Simulation summary

## MoTa5Te4 (Cmmm, orthorhombic)
LDA results
E_f: -0.23 eV/atom

## Ag3SrF12 (R-3c, rhombohedral)
r²SCAN results
logarithmic volume derivative of the magnetic moment: 0.06
B: 24.4 GPa

## HfBr2Cl6 (C2/c, monoclinic)
HSE results
calculated E_gap: 3.51 eV

## C4H12F6N10Si (P-1, triclinic)
r2SCAN+rVV10 results
avg. Bader charge (Si): 3.41 e
avg. Bader charge (C): 1.74 e
avg. Bader charge (N): -1.14 e
avg. Bader charge (H): 0.52 e
avg. Bader charge (F): -0.87 e

## Ca2Cr(PO4)2·2H2O (P-1, triclinic)
r2SCAN+U results
magnetic Curie temperature: 1.1 K
mean-field ordering temperature: 4.5 K
asymptotic Curie temperature: 4.5 K
width of the magnon spectrum: 1.2 meV
spin stiffness D: 0.47 meV Å²
magnetic exchange stiffness (A_ex): 0.00 pJ/m

## GaInZn2Ag4 (Cmmm, orthorhombic)
LDA results
remark: doubtful: it includes the strain energy of another functional's geometry
E_mix (ref. Ag2ZnIn and Ag2ZnGa, both I4/mmm): 6.355 meV atom⁻¹

## Zr4V3CrGe4 (C2/m)
r²SCAN results
lowest optical-branch frequency at the BZ center (negative for an imaginary mode): 55.59 1/cm

## Zn3Hf (Pm-3m, cubic)
r2SCAN+SOC results
cell volume per atom: 16.0 Å³/atom